r²SCAN shifted to the HSE06 gap gives CsRb3Zn2H8 [#164] a refractive index at 589 nm (across c) of 1.69 and a refractive index at 589 nm (along c) of 1.73.
r2SCAN predicts that Ag2ZrTeO6 [#148] has an electron Frohlich coupling of 1.37, an electron polaron binding of 96 meV, an electron polaron mass of 0.45 m_e, a hole Frohlich coupling of 3.97, a hole polaron binding of 287 meV and a mean longitudinal polar phonon of 69 meV.
r²SCAN+rVV10 gives Ra6S5 [#12] a calculated band gap with spin-orbit coupling of 0.00 eV.
r2SCAN gives TlAgBeF4 [#11] an electron effective mass of 1.20 m_e.
r2SCAN gives ZrRh2Pt [#123] a shear modulus of 129 GPa and a Young's modulus of 327 GPa.
rev-vdW-DF2 predicts that C14 Laves phase TaFe2 has a spin moment of Ta of 0.08 μB and a spin moment of Fe of 1.00 μB.
r²SCAN+DMFT at 600 K with a fixed double counting, paramagnetic predicts that CrNb2O3 [#123] (double counting: fixed, bands: r2scan, kelvin: 600) has a paramagnet's gap by DMFT of 0.0 eV, a paramagnet's largest lasting local moment along one axis by DMFT of 1.75 μB and a largest instantaneous local moment along one axis by DMFT of 2.31 μB.
HSE06 with spin–orbit coupling gives p-type carriers in Rb3As [#194] a highest power factor over relaxation time (300 K) of 16 ×10¹⁰ W/(m K² s), a highest power factor over relaxation time (600 K) of 19 ×10¹⁰ W/(m K² s) and a highest power factor over relaxation time (900 K) of 18 ×10¹⁰ W/(m K² s).
r2SCAN gives FeCo7 [Im-3m] a shear modulus of 105 GPa and a Young's modulus of 269 GPa.
r2SCAN gives BaFe2GeN2 [#11] a volume of 18.5 Å³/atom.
r²SCAN+rVV10 gives ErCl3 [#12] (temperature: 300 K) a lattice thermal conductivity (a) of 1.6 W/(m K), a lattice thermal conductivity (b) of 1.5 W/(m K) and a lattice thermal conductivity (c) of 0.67 W/(m K).
r²SCAN+U predicts that ZnIn2VO6 [#1] has an elastic constant (C45) of 4.6 GPa, an elastic constant (C46) of 0.9 GPa and an elastic constant (C56) of 13.9 GPa.
PBEsol+DMFT at 600 K with a fixed double counting gives Mn2CoGa [#225] a magnetic ions' share of the states at the poorer edge of the gap by DMFT, taken as 0 if there is no gap or a wide band sets it of 0.00 %.
r2SCAN predicts that rhombohedral DyOF (temperature: 600 K) has a lattice thermal conductivity (a) of 3.9 W/(m K), a lattice thermal conductivity (b) of 3.9 W/(m K) and a lattice thermal conductivity (c) of 2.7 W/(m K).
r2SCAN predicts that ZrPt6Al [#123] has a states at Fermi level with spin-orbit coupling of 0.49 per eV per atom and a cohesive energy with spin-orbit coupling of 5.91 eV/atom.
r²SCAN+rVV10 with HSE06 band edges gives hexagonal BeO(11-20) contacted by hexagonal MnBi(10-11) (remark: this method failed a lab check: a barrier's change between two metals on one substrate) an electron barrier of 4.10 eV and a hole barrier of 5.49 eV.
r²SCAN with HSE06 band edges gives crystalline Ir on amorphous HfO2 with 2 O/nm² between them (remark: a learned potential made the glass; doubtful) a hole barrier of 2.512 eV.
r²SCAN with HSE06 band edges gives Ni3Re/Al2O3 (remark: a learned potential made the glass; doubtful) a hole barrier of 3.876 eV.
r2SCAN gives Bi7O5F11 [#5] an electrons per atom (filled shells, F 2p) of 5.6 and a band centre from the valence band top (filled shells, F 2p) of -2.92 eV.
r²SCAN+rVV10 with HSE06 band edges gives substitutional fluorine on the selenium site (FSe) in Ba4SeS3 [#65] (in the growth limit that most favours this defect) (remark: further charges may be stable) a formation energy with Fermi level in mid gap of -0.77 eV.
r2SCAN predicts that Hf4CrZn3 [P4/mmm] has a permittivity at 633 nm (ε1) of 7.6 and a permittivity at 633 nm (ε2) of 24.
r2SCAN predicts that Mg5HfIn6 [#71] has a states at the Fermi level of 0.40 per eV per atom.
r²SCAN+rVV10 gives Ag2AlTeSe4 [P1] an elastic constant (C24) of 1.6 GPa, an elastic constant (C25) of 7.2 GPa, an elastic constant (C26) of 5.8 GPa, an elastic constant (C34) of 1.8 GPa, an elastic constant (C35) of 0.8 GPa and an elastic constant (C36) of 0.5 GPa.
HSE06 with spin–orbit coupling predicts that holes in LuAl3C3 [P63/mmc] has a Seebeck coefficient at 300 K (doping 1e+18 per cm³) of 408 μV/K, a Seebeck coefficient at 300 K (doping 1e+19 per cm³) of 217 μV/K and a Seebeck coefficient at 300 K (doping 1e+20 per cm³) of 71 μV/K.
HSE06 predicts that Bi2Mo3O12 [P21/c] has a calculated band gap of 3.69 eV. As measured, Bi2Mo3O12 (P21/c) has a band gap of 2.88 eV.
r²SCAN with HSE06 band edges gives the hydrogen interstitial (H_i) in Ca2Ti3O8 [#12] (remark: further charges may be stable) a transition level above valence band (+1/0) of 3.73 eV and a transition level below conduction band (+1/0) of 0.68 eV.
r2SCAN gives Ba2Ir3O9 [#197] a largest atomic moment of 0.34 μB, a magnetisation of 0.00 T, a size of the spin polarisation at Fermi level of 0.00 % and a lead of parallel spins over the best other order of -10 meV per magnetic atom.
r²SCAN+rVV10 gives the (120) face of InAlAs2 [#33] a surface energy of 0.74 J/m2.
r2SCAN gives MnRhGe [#189] a log moment slope with log volume of 0.32 and a hydrostatic bulk modulus of 159 GPa.
r2SCAN predicts that Cu3VSe2S2 [#35] has a hole Frohlich coupling of 0.114, a hole polaron binding of 4.0 meV, a hole polaron mass of 0.70 m_e and a mean longitudinal polar phonon of 35 meV.
PBEsol predicts that full-Heusler Co2MnGe has a magnetic moment of 1.25 μB/atom. In the lab, Co2MnGe (Fm-3m) shows a saturation moment per atom of 1.28 μB.
HSE06 predicts that Bi4HgSe7 [#12] has a calculated least direct gap of 1.05 eV and a calculated band gap with spin-orbit coupling of 0.39 eV.